[r2SCAN+U] monoclinic PuRbCsBr6 (#9): sizes of spin moments (with spin-orbit coupling, Pu) = 3.82 μB, net spin moment (with spin-orbit coupling) = 3.87 μB per formula unit
[DFT (r2SCAN)] tetragonal FrHF2 (#140): energy above hull = 0.0 meV/atom, density = 5.56 g/cm³, formation energy with spin-orbit coupling = -2.365 eV/atom